DFT results

| formula | method | phonon mean free path at 50% cumulative lattice thermal conductivity at 300 K (BTE, HSE06) [nm] | 4-phonon scattering normalised by total scattering for heat-transporting modes at 300 K (phonon Boltzmann equation, HSE06 hybrid DFT) [%] |
|---|---|---|---|
| langasite Ba3Fe3NbSi2O14 | HSE | 23.6 | 9.3 |